Simulation summary

r2SCAN meta-GGA gives WMoB2 (Pmc21) a permittivity at 633 nm (ε1) of -8.3 and a permittivity at 633 nm (ε2) of 24.
r2SCAN meta-GGA predicts that Zr5Ti5Ge6 (Amm2) has a permittivity at 633 nm (ε1) of 7.6 and a permittivity at 633 nm (ε2) of 25.